NbSiO4 (I4_1/amd) | r²SCAN and HSE06 | wavenumber of the most intense infrared band: 887 1/cm | intensity of the strongest IR band: 1991 km/mol | total infrared intensity: 5659 km/mol | highest polar longitudinal optical phonon frequency: 1140 1/cm
amorphous silicon-hydrogen (57 at.% Si and 43 at.% H, mass density 1.769 g cm⁻³) | r²SCAN+rVV10 (remark: a learned potential made the glass; this method failed its lab check; its conductivities tend to be low) | κAF(100 K): 0.261 W/(m K) | κAF(150 K): 0.327 W/(m K) | κAF(200 K): 0.370 W/(m K) | κAF(250 K): 0.399 W/(m K) | κAF(400 K): 0.442 W/(m K) | κAF(500 K): 0.455 W/(m K)
C16H6O8Zn2 (C2/c), (001) surface, 2 H termination above Zn, from the bulk band edges | r²SCAN+rVV10 | conduction band minimum below the vacuum level: 3.6 eV
Sr3GeO (Pnma), Tm on Sr's site, site 4c at 0.01 0.25 0.06, in the growth that favours it most | r²SCAN+rVV10 with HSE06 band edges (remark: further charges may be stable) | formation energy with the Fermi level at midgap: 0.88 eV
Tl2NiI6 (C2/m) | hybrid DFT (HSE06) | magnitude of the largest Ni magnetic moment within atomic spheres: 1.17 μ_B | magnitude of the largest I magnetic moment within atomic spheres: 0.16 μ_B
TiTcO4 (I4_1md) | hybrid DFT (HSE06) | formation energy from the elements: -2.4 eV per atom
Ca3Ni2Si4 (C2/m) | DFT (r2SCAN) | average Ca Bader charge: 1.41 e | average Ni Bader charge: -0.97 e | average Si Bader charge: -0.57 e
CaMnIrGe2 (I-4m2) | vdW-DF2 | density of states N(E) averaged over approximately EF ± 0.4 eV: 0.504 states/eV per atom | spin polarization around the Fermi energy: -31.18 % | max. atomic spin moment ms: 2.469 μ_B